r2SCAN+rVV10 gives AgPSe$_3$ (space group No. 14) a unit cell volume of 469.2 Å³, a number of formula units Z of 4 and a volume per atom of 23.46 Å³. DFT-PBEsol predicts that Y$_2$Ni$_3$TlGe$_4$ (space group No. 115) has a unit cell volume (Z = 1) of 170.6 Å³.